Simulation summary

Within PET-OMAD-S (machine-learned potential), HgBeS2 [R3m] is found to have a unit-cell volume (hexagonal axes, Z = 3) of 229.5 Å³.
Within r²SCAN+rVV10, K$_{2}$PtAs$_{2}$Se$_{6}$ [P$\bar{3}$] is found to have a unit cell volume (Z = 1) of 293.5 Å³.
Within HSE06, KMgBi [P4/nmm] is found to have a unit cell volume of 202.3 Å³, a number of atoms in the cell of 6 and a volume per atom of 33.71 Å³.
Ag$_{6}$NbSbSe$_{6}$Te$_{2}$ [R3m] was studied in HSE06, where its unit-cell volume (hexagonal axes, 48 atoms) equals 1662 Å³.
Ga$_{3}$AlN$_{3}$As [P3m1] was studied in PBEsol, where its volume of the conventional unit cell equals 107.5 Å³ and its number of atoms in the cell equals 8.
Within PBE, RbNiCrF$_{6}$ [Imma] is found to have a volume of the unit cell (Z = 4) of 550.1 Å³.
Within r²SCAN+D3(BJ), CaS$_{2}$C$_{2}$O$_{6}$F$_{6}$ [R$\bar{3}$] (remark: doubtful: the pseudopotential, basis or grid may have caused an error) is found to have a unit cell volume (hexagonal axes) of 741.3 Å³, a number of formula units Z of 3 and a volume per atom of 14.54 Å³.
CsRbHBr [R3m] was studied in PET-MAD-S 1.6 (machine-learned potential), where its volume of the conventional unit cell (hexagonal axes, Z = 3) equals 446.7 Å³.
Within r²SCAN+U, VCl2 [Pmmn] is found to have a cell volume V (Z = 4) of 272.3 Å³ and a volume per atom of 22.69 Å³.
SrZnIn$_{2}$Sn [I4mm] was studied in PET-OMat-S (machine-learned potential), where its cell volume V (10 atoms) equals 276.1 Å³ and its volume per atom equals 27.61 Å³.
Within r2SCAN, Sr$_{3}$Al$_{3}$Ge$_{2}$NbO$_{14}$ [P321] is found to have a unit cell volume of 303.2 Å³ and a number of atoms in the cell of 23.
Mg$_{2}$CdZnO$_{4}$ [P4mm] was studied in PBEsol, where its volume of the unit cell equals 84.76 Å³ and its number of formula units Z equals 1.
Sc$_{2}$ZrCl$_{4}$ [C2/m] was studied in r2SCAN, where its unit cell volume equals 694.4 Å³, its number of atoms in the cell equals 28 and its volume per atom equals 24.80 Å³.
Sr$_{3}$Ag$_{2}$Zn$_{2}$As$_{4}$ [P$\bar{3}$m1] was studied in PBEsol, where its unit-cell volume equals 257.3 Å³, its number of formula units Z equals 1 and its volume per atom equals 23.39 Å³.
Within N12, Pb$_{2}$SnCd$_{2}$Se$_{5}$ [I4mm] is found to have a unit-cell volume of 525.5 Å³, a number of atoms in the cell of 20 and a volume per atom of 26.28 Å³.
NaSn$_{4}$Te$_{5}$ [Immm] was studied in r²SCAN+rVV10, where its volume of the conventional unit cell equals 619.2 Å³ and its number of formula units Z equals 2.